First-principles data

Task: estimate the DFT-r2SCAN result for ZrNbP (Pnma, no. 62).
Answer: density 6.97 g/cm³, energy above competing phases -107 meV/atom, cohesive energy 6.37 eV/atom and states at Fermi level 0.45 per eV per atom

Q: What does DFT-r2SCAN give for KLiMg2H6 (P-31m, no. 162)?
A: The density is 1.19 g/cm³, the energy above competing phases is 22 meV/atom and the cohesive energy is 2.32 eV/atom.

Task: estimate the r²SCAN+rVV10 result for bromide of Millon's base (P63/mmc, no. 194).
Answer: density 7.67 g/cm³, energy above competing phases 391 meV/atom and cohesive energy 1.81 eV/atom

Q: What does DFT-r2SCAN give for SrRuVO5 (C2/c, no. 15)?
A: The density is 5.06 g/cm³, the cohesive energy is 5.71 eV/atom and the states at Fermi level is 0.225 per eV per atom.

Q: What does r²SCAN+rVV10 give for Hf5Ag3B (P63/mcm)?
A: The density is 12.40 g/cm³, the energy above competing phases is 162 meV/atom, the cohesive energy is 5.59 eV/atom and the states at Fermi level is 1.03 per eV per atom.

Task: estimate the DFT-r2SCAN result for K2NbI4F2 (I4/mmm, no. 139).
Answer: density 3.80 g/cm³, energy above competing phases 8 meV/atom and cohesive energy 3.49 eV/atom

Task: estimate the DFT-r2SCAN result for BaZnSi (P63/mmc, no. 194).
Answer: density 4.76 g/cm³ and states at Fermi level 0.206 per eV per atom

Q: What does r²SCAN+rVV10 give for molybdenum oxytrichloride (P-421m, no. 113)?
A: The density is 3.34 g/cm³, the energy above competing phases is -14 meV/atom and the cohesive energy is 3.99 eV/atom.
As measured, MoOCl3 (monoclinic, P21/c) has a density of 3.151 g/cm³ (single crystal, X-ray density, X-ray diffraction).

Q: What does DFT-PBE give for Ta5Nb5B7C3 (Amm2)?
A: The density is 10.68 g/cm³, the energy above competing phases is 43 meV/atom, the cohesive energy is 7.86 eV/atom and the states at Fermi level is 0.35 per eV per atom.

Q: What does DFT-r2SCAN give for Ba2AuTaO6 (I4/mmm, no. 139)?
A: The density is 8.37 g/cm³, the energy above competing phases is 91 meV/atom and the cohesive energy is 5.72 eV/atom.

Task: estimate the DFT-r2SCAN result for HgZrS2 (P63/mmc) (no spin).
Answer: density 5.69 g/cm³ and cohesive energy 4.33 eV/atom

Q: What does r²SCAN+rVV10 give for NaAlSe2 (I4/mcm, no. 140)?
A: The density is 3.82 g/cm³, the energy above competing phases is 11 meV/atom and the cohesive energy is 3.77 eV/atom.